Computed values

## NaLiMg4In2Se8 (Pm)
GGA-PBEsol results
cell volume V: 432.6 Å³
number of formula units Z: 1

## CoPuO4(OH)2 (P-1)
r2SCAN+U results
cell volume V (10 atoms): 104.9 Å³

## Ni6Ge2P (P-62m)
LDA results
cell volume V: 99.16 Å³
number of atoms in the cell: 9
volume per atom: 11.02 Å³

## zinc blende gallium(III) antimonide
PET-OMat-S (machine-learned potential) results
cell volume V: 240.1 Å³
number of atoms in the cell: 8